NaCdI3 (R-3) by HSE06 -> mean electron effective mass 0.28 electron masses
Li3AlSb2 (Ibam, no. 72) by r2SCAN -> mean electron effective mass 0.37 electron masses
PbZn3Se2Te2 (Pm) by AM05 -> mean electron effective mass 0.18 electron masses
BaTi4O6 (Pmm2, no. 25) by r2SCAN+U -> mean electron effective mass 1.40 electron masses
Tl2U2O7 (C2/m, no. 12) by r2SCAN -> mean electron effective mass 3.90 electron masses
K2PdAs2Se6 (P-3, no. 147) by r2SCAN+rVV10 -> mean electron effective mass 1.10 electron masses
BaMnSnSe4 (Fdd2, no. 43) by r2SCAN+rVV10 -> mean electron effective mass 2.00 electron masses
BiAlTeO6 (P312, no. 149) by r2SCAN -> mean electron effective mass 0.70 electron masses
CsKTeSe (P3m1, no. 156), cell parameters taken from CsRbTeSe by HSE06 -> mean electron effective mass 0.34 electron masses
orthorhombic Zr2WO4(PO4)2 by r2SCAN -> mean electron effective mass 3.40 electron masses
Na2CdSTe (P3m1, no. 156) by WC -> mean electron effective mass 0.12 electron masses
Sr4SbTe2Cl (I4/mmm) by r2SCAN (remark: doubtful) -> mean electron effective mass 0.38 electron masses
CaPtH3 (C2/c, no. 15) by r2SCAN -> mean electron effective mass 0.45 electron masses
Zn2MnSiO4(OH)2 (P21/c) by r2SCAN+U -> mean electron effective mass 0.43 electron masses
ZnAl2S2TeSe (P1), on the lattice of ZnGa2S2TeSe by PBEsol -> mean electron effective mass 0.25 electron masses
AgHgPSe4 (Pc, no. 7) by rMS-RPBEl -> mean electron effective mass 0.16 electron masses
Ba7EuIr2O12 (R32, no. 155) by r2SCAN -> mean electron effective mass 45.00 electron masses
YBi2TaO7 (Imma, no. 74) by r2SCAN -> mean electron effective mass 0.83 electron masses
Cu6TaVTe8 (P-4m2, no. 115), biaxial ε∥ = +3%, (110) plane by PBEsol -> mean electron effective mass 1.11 electron masses
La3YSc2O9 (P3m1, no. 156), cell parameters taken from La3YLu2O9 by r2SCAN -> mean electron effective mass 1.47 electron masses
Mg3Hg2ZnTe6 (Cm) by PBEsol -> mean electron effective mass 0.09 electron masses
C26H30N8O6S2 (P-1, no. 2) by r2SCAN+rVV10 -> mean electron effective mass 19.00 electron masses
4H-GeC (P63mc), -3% uniaxial strain along [0001] by PBEsol -> mean electron effective mass 0.34 electron masses
C10H5ClF2N2OS (P-1, no. 2) by LDA (remark: doubtful) -> mean electron effective mass 4.04 electron masses
MnCr2VO6 (P1, no. 1) by r2SCAN+U -> mean electron effective mass 4.20 electron masses
Sr2YFe3O8 (P4/mmm) by r2SCAN+U -> mean electron effective mass 3.40 electron masses
fergusonite GdNbO4 by r2SCAN (remark: doubtful) -> mean electron effective mass 1.24 electron masses
Ba2NbIrO6 (Fm-3m, no. 225) by LDA (remark: doubtful) -> mean electron effective mass 0.38 electron masses
Mg2Cd2S3Se (Cm, no. 8) by TASK -> mean electron effective mass 0.28 electron masses
Cs2MnAuS4 (Amm2, no. 38) by r2SCAN+rVV10 -> mean electron effective mass 0.73 electron masses
Na4NiF6 (R-3c, no. 167) by r2SCAN+U -> mean electron effective mass 23.00 electron masses
AgAuGa2Te4 (I-4, no. 82) by r2SCAN+rVV10 -> mean electron effective mass 0.05 electron masses